Calculated properties

Compound & Space group & Theory & Result \\
\hline
BaNiPF & P4/nmm & r²SCAN+SOC & unit cell volume 149.8 Å³; number of formula units Z 2 \\
CsSbS2 & P21/c & r²SCAN+D3 & volume of the unit cell (Z = 4) 518.7 Å³; volume per atom 32.42 Å³ \\
rock salt PbSe & Fm-3m & PET-OMAD-S (machine-learned potential) & volume of the unit cell 227.5 Å³; number of formula units Z 4 \\
Pd3Au & I4/mmm & r2SCAN & unit cell volume 248.7 Å³; number of formula units Z 4 \\
Sr$_2$CaAl$_7$ & P-4m2 & PBEsol & unit-cell volume 241.0 Å³; number of atoms in the cell 10 \\
Zn$_2$Ti$_3$O$_8$ & P4$_3$32 & r²SCAN+U & cell volume V 589.2 Å³; number of atoms in the cell 52 \\
rutile VO$_2$ & P4$_2$/mnm & LDA & volume of the unit cell (Z = 2) 55.97 Å³; volume per atom 9.328 Å³ \\
AuInPd$_2$ & P4/mmm & PBEsol & cell volume V 65.44 Å³; number of formula units Z 1 \\